r2SCAN+rVV10 predicts that monolayer ZrSe3 on Pb(100) (remark: the sheet didn't stay whole) has an unrelaxed work of adhesion of 0.725 J/m2, a sheet-to-surface distance of 3.08 Å, a contact work function of 3.99 eV and a vacuum level shift on adding the 2D layer of 1.27 eV.
r2SCAN+U predicts that Cr2MnSrO8 (space group P-3m1) has an average spin moment per Mn atom including induced moments of 5 μB.
r²SCAN predicts that CuSrSi (space group P63/mmc) has a free-carrier plasma energy without interband screening of 4.84 eV, a lowest of the three principal unscreened plasma energies of 0.99 eV, a lowest plasmon frequency of 3.16 eV, a spectral width of the transmission window above the plasmon of 0.00 eV, a plasmonic quality factor −ε1/ε2 at 633 nm of 0.74 and a solar absorptance of an opaque sample of 39 %.
r²SCAN gives Al2GaCa (space group Pnma) a bulk modulus B0 of 57 GPa.